DFT results

| formula | space group | theory | unit cell volume (Z = 8) [Å³] |
|---|---|---|---|
| Ge2N4Si | Fd-3m, No. 227 | r2SCAN meta-GGA | 523.9 |